Computed values

formula  symmetry  method  energy above the ground-state hull [meV atom⁻¹]  cohesion energy [eV per atom]  density of states at the Fermi energy [per eV per atom]  band value of the electronic specific heat coefficient [mJ/(mol K²)]  ρ_calc [g/cm³]
LaMgPd4Ga2  R-3m  r²SCAN  51  4.23  0.44  8.24  8.47
monoclinic Se8Ti4V  C2/m, No. 12  r²SCAN  0.0  4.66  0.44  13.5  5.32